K2Cu2PuSe4 (C2/m, monoclinic)
functional: r2SCAN+rVV10
effective mass of holes in the b direction: 0.54 m_e
effective mass of holes in the a direction: 4.6 m_e